* melt-quenched amorphous ZrO2–La2O3–HfO2 (57.8 mol% ZrO2, 15.6 mol% La2O3, 26.6 mol% HfO2): r2SCAN meta-GGA (remark: a learned potential made the glass) zero-frequency dielectric constant 22.3